Calculated properties

Q: What does rMS-RPBEl give for CaBa₅ [P4/mmm]?
A: The cell volume V (Z = 1) is 386.5 Å³.

Task: estimate the MACE-MPA-0 (machine-learned potential) result for WTiO₅ [I4mm].
Answer: unit cell volume 251.3 Å³ and number of formula units Z 2

Task: estimate the DFT (PBEsol) result for Ta2RuAl [Immm].
Answer: volume of the conventional unit cell 125.4 Å³ and number of formula units Z 2

Task: estimate the DFT-LDA result for GaAg₂BaAs [I4mm].
Answer: volume of the conventional unit cell (Z = 2) 214.4 Å³ and volume per atom 21.44 Å³

Q: What does r2SCAN meta-GGA give for Cu₄RhTa [F4̄3m]?
A: The unit-cell volume (24 atoms) is 301.7 Å³.

Task: estimate the r2SCAN+rVV10 result for Sn₁₀HgAs₃₀ [R3̄m].
Answer: unit-cell volume (hexagonal axes) 3054 Å³ and number of formula units Z 3

Task: estimate the PET-OMat-S (machine-learned potential) result for In2PN [P-4m2].
Answer: unit-cell volume (Z = 1) 83.36 Å³ and volume per atom 20.84 Å³

Task: estimate the rVV10 result for VO2 [P63mc].
Answer: cell volume 66.13 Å³ and number of atoms in the cell 6

Q: What does r2SCAN+rVV10 give for Hf₂O₃Te [P2₁/c]?
A: The unit cell volume (Z = 4) is 373.9 Å³ and the volume per atom is 15.58 Å³.

Q: What does DFT (PBEsol) give for Nb₂VHfN₄ [P6̄m2]?
A: The volume of the conventional unit cell (Z = 1) is 81.38 Å³.

Task: estimate the DFT (PBE) result for Sn₃Ru₂ [P4̄c2].
Answer: unit cell volume 397.1 Å³, number of formula units Z 4 and volume per atom 19.85 Å³

Q: What does HSE06 hybrid DFT give for Y₄O [Pm3̄m]?
A: The unit cell volume (5 atoms) is 122.7 Å³ and the volume per atom is 24.54 Å³.

Q: What does PET-OMat-S+D3(BJ) (machine-learned potential) give for AcLaLi₄K₂As₄ [C2/m]?
A: The conventional cell volume is 567.4 Å³ and the number of formula units Z is 2.

Task: estimate the HSE06 hybrid DFT result for InCoMn₂ [P4mm] (remark: doubtful: it relaxed to a cell whose proportions differ from the given one's by over 8%).
Answer: unit-cell volume (Z = 1) 67.98 Å³

Task: estimate the revPBE+D3 result for CaSnO3 [Pnma].
Answer: cell volume V (Z = 4) 251.0 Å³

Q: What does r2SCAN meta-GGA give for Fe4ZrN5 [P3m1]?
A: The unit-cell volume (10 atoms) is 113.7 Å³.

Task: estimate the SevenNet-0 (machine-learned potential) result for AgCaSr [I4mm].
Answer: unit cell volume 206.3 Å³ and number of atoms in the cell 6

Task: estimate the r2SCAN meta-GGA result for MgBe2SeS2 [Cc].
Answer: conventional cell volume 428.9 Å³ and number of formula units Z 4

Q: What does HSEsol give for SnSiGe₂ [Pmm2]?
A: The unit cell volume is 97.33 Å³ and the number of formula units Z is 1.

Q: What does r2SCAN meta-GGA give for Ba3Ti4Ta4O21 [C2/c]?
A: The cell volume is 1673 Å³, the number of formula units Z is 4 and the volume per atom is 13.07 Å³.

Task: estimate the DFT (PBEsol) result for TbKRb₂F₆ [R3].
Answer: cell volume (hexagonal axes, 30 atoms) 601.8 Å³ and volume per atom 20.06 Å³

Q: What does rigid-ion Morse (force field) give for delafossite copper scandium oxide [R3̄m]?
A: The volume of the conventional unit cell (hexagonal axes) is 152.7 Å³ and the number of formula units Z is 3.

Q: What does HSE06 hybrid DFT give for Ca₃BN₃ [P4/mmm]?
A: The unit cell volume is 102.6 Å³ and the number of formula units Z is 1.

Q: What does r2SCAN+rVV10 give for CaCs₄I₆ [R3̄c]?
A: The unit cell volume (hexagonal axes) is 3273 Å³ and the number of atoms in the cell is 66.

Q: What does MACE-MPA-0 (machine-learned potential) give for CuAuSn [I4/mmm]?
A: The unit-cell volume is 226.5 Å³, the number of atoms in the cell is 12 and the volume per atom is 18.87 Å³.

Task: estimate the r2SCAN meta-GGA result for CoNi2Al4 [C2/m].
Answer: unit-cell volume 170.2 Å³ and number of formula units Z 2

Task: estimate the r2SCAN meta-GGA result for L12 Pd₃La [Pm3̄m].
Answer: unit cell volume (Z = 1) 74.20 Å³ and volume per atom 18.55 Å³

Q: What does DFT (PBEsol) give for Rh₂As [Fm3̄m]?
A: The cell volume V (12 atoms) is 184.0 Å³.

Task: estimate the SevenNet-0 (machine-learned potential) result for Li2GeO3 [P212121].
Answer: unit-cell volume (24 atoms) 277.2 Å³

Q: What does r2SCAN+rVV10 give for AgY₃Na₂Se₆ [C2/m]?
A: The unit cell volume is 590.9 Å³ and the number of formula units Z is 2.

Q: What does r2SCAN meta-GGA give for ZrMg₂ [C2/m]?
A: The volume of the unit cell is 268.7 Å³ and the number of formula units Z is 4.

Q: What does HSE06+D3 give for C₆H₅FN₂O₂ [P2₁/c]?
A: The unit cell volume is 622.4 Å³, the number of atoms in the cell is 64 and the volume per atom is 9.725 Å³.